First-principles data

- bilayer NaW₂O₂Br₆: r2SCAN+rVV10 work of separation 0.242 J/m², shear stiffness 18.3 GPa/nm, gap between the layers' outermost nuclei 2.35 Å
- tetragonal Tl₃Ge₂Br₇ (space group I4/mmm, #139): r2SCAN+rVV10 nearest neighbours (Ge–Br) 2.69 Å, nearest neighbours (Tl–Br) 3.17 Å
- tetragonal Mn₆Sn₂CN (space group P4/mmm, #123): DFT-r2SCAN field gradient Vzz (Sn) 6.86 ×10²¹ V/m², field gradient's asymmetry (Sn) 0.06, field gradient Vzz (C) -0.23 ×10²¹ V/m², field gradient's asymmetry (C) 0.00, field gradient Vzz (N) -0.76 ×10²¹ V/m², field gradient's asymmetry (N) 0.00
- tetragonal Mn₅Sn₇ (space group I4mm, #107): DFT-r2SCAN states at the Fermi level per eV per atom of its element (Mn 3d) 0.64, states at the Fermi level per eV per atom of its element (Sn 5s) 0.052, states at the Fermi level per eV per atom of its element (Sn 5p) 0.28
- cubic PbS(100)/orthorhombic LaAsTe(101) junction: r2SCAN+rVV10 work of separation 0.600 J/m², shortest distance across 3.09 Å, interface dipole -0.220 eV
- Ca4RhPt (space group C2/c): DFT-r2SCAN (remark: metallic, and in good metals electrons carry most of the heat) bulk over shear modulus 2.22, longitudinal sound speed 3.72 km/s, transverse sound speed 1.97 km/s, mean sound speed 2.21 km/s, Debye temperature 219 K, minimum lattice thermal conductivity 0.48 W/(m K)
- wurtzite InP (space group P6₃mc, #186), oxygen incorporated on the phosphorus sublattice, at the chemical potential limit most favorable to the defect: r2SCAN+rVV10 with HSE06 band edges formation energy with Fermi level at valence band top (charge +1) 0.82 eV, formation energy with Fermi level at valence band top (charge 0) 1.86 eV, formation energy with Fermi level at valence band top (charge -1) 3.24 eV
- HoRuSi (space group Pnma): DFT-r2SCAN highest phonon energy 45 meV
- monoclinic Ni₂V₄O₉ (space group Cc, #9): r2SCAN+U hole mass (at 17° from the normal to the bc plane) 8.3 m_e, hole mass (along b) 8.5 m_e, hole mass (at 17° from c) 14 m_e
- monoclinic La₄SiAsS₂ (space group P2/m, #10): r2SCAN+rVV10 elastic constant (C46) 20.1 GPa
- tetragonal AgAlS₂(103)/tetragonal Cu₂CdSnS₄(103) junction: r2SCAN+rVV10 work of separation 1.58 J/m², shortest distance across 2.24 Å, interface dipole 0.860 eV
- tetragonal HfCuSiAs(112) slab (space group P4/nmm, #129): DFT-r2SCAN adsorption energy of whole H2 in r2SCAN -0.32 eV
- orthorhombic Zr₂TiIr₂ (space group Immm, #71): DFT-r2SCAN nearest neighbours (Ti–Ir) 2.51 Å, nearest neighbours (Zr–Ir) 2.84 Å
- La3Al2Ge2 (space group Immm): DFT-r2SCAN resistivity times mean free path along worst axis 204 ×10⁻¹⁶ Ω m²
- cubic TiMn₂Sb (space group Fm3̄m, #225): PBEsol+SOC calculated band gap 0.00 eV
- orthorhombic BaZnOS (space group Cmcm, #63): DFT-r2SCAN energy of formation -2.05 eV/atom
- orthorhombic Mg₂GeO₄ (space group Imma, #74), magnesium-on-germanium antisite: DFT-HSE06 transition level above valence band (0/-1) 1.20 eV, transition level below conduction band (0/-1) 3.73 eV, transition level above valence band (-1/-2) 1.77 eV, transition level below conduction band (-1/-2) 3.16 eV
- fergusonite LuNbO₄ (space group C2/c, #15): MGGAC (remark: doubtful) mean electron mass 1.74 m_e
- cuprite Cu₂O(110)/tetragonal K₂PdCl₄(201) heterostructure: r2SCAN+rVV10 with HSE06 band edges valence offset (film less substrate) 1.64 eV, conduction offset (film less substrate) 0.540 eV
- hexagonal TiTaAl (space group P6₃/mmc, #194): DFT-PBEsol volume 16.3 Å³/atom
- cubic ZnCr₅Se₈ (space group F4̄3m, #216): DFT-r2SCAN density 5.38 g/cm³, energy above competing phases 27 meV/atom, cohesive energy 3.62 eV/atom, states at Fermi level 0.41 per eV per atom
- C4H14F4N2O2V (space group P-1): r2SCAN+rVV10 net moment 0.04 μB/atom
- orthorhombic LaCe₃O₄Br₄ (space group Amm2, #38): r2SCAN+rVV10 energy above hull 0.0 meV/atom, cohesive energy 6.13 eV/atom, density 6.27 g/cm³
- monoclinic Cu₃Ag (space group C2/m, #12): DFT-r2SCAN nearest neighbours (Cu–Cu) 2.47 Å, nearest neighbours (Cu–Ag) 2.68 Å
- Fe2CoPd3 (space group Cmmm): r2SCAN with spin–orbit coupling orbital moments (spins along a, Co) 0.088 μB, orbital moments (spins along b, Co) 0.087 μB
- rhombohedral YbSiTe₃ (space group R3̄, #148): r2SCAN+rVV10 volume 32.1 Å³/atom
- Hf2NiIr3Si4 (space group P-4m2): DFT-r2SCAN mean interband ε2 from 800 to 2500 nm 33
- bismuthinite (Bi2S3) (space group Pnma), Mg on Bi's site, site 4c at 0.34 0.25 0.97: DFT-HSE06 transition level above valence band (+1/-1) 0.74 eV, transition level below conduction band (+1/-1) 1.24 eV
- tetragonal Rb₂Pa₂O₅F₂ (space group I4/mmm, #139): r2SCAN shifted to the HSE06 gap with spin–orbit coupling onset of direct absorption at 1 per μm 4.86 eV, calculated onset above band gap 0.77 eV, onset of direct absorption at 10 per μm 5.54 eV, direct absorption at 589 nm 0.00 per μm, efficiency of an ideal solar cell 0.5 μm thick by direct absorption 0.0 %
- tetragonal RbMgAgTe₂ (space group I4̄m2, #119): r2SCAN+D4 volume 31.6 Å³/atom
- GaN(0001̄)/RhSi interface: r2SCAN with HSE06 band edges (remark: this method failed its lab check) electron barrier -0.58 eV, hole barrier 3.74 eV
- amorphous In80Si20 oxide: r2SCAN+rVV10 (remark: a learned potential made the glass) mean Born charge (In) 3.24 e, mean Born charge (O) -2.02 e, mean Born charge (Si) 3.25 e